Calculated properties

Within r2SCANh, Pb$_{15}$Tm$_{8}$ZnSb$_{8}$O$_{48}$ in P1, no. 1 is found to have a density of 9.35 g/cm³. SnZn$_{3}$SSe$_{3}$ in Pmm2, no. 25 was studied in r2SCAN, where its density equals 4.858 g/cm³, its mean distance to the nearest neighbour equals 2.484 Å, its lattice constant a equals 3.993 Å, its lattice constant b equals 9.112 Å, its lattice constant c equals 5.485 Å and its mean distance from the Sn site to its 4 nearest neighbours equals 2.876 Å.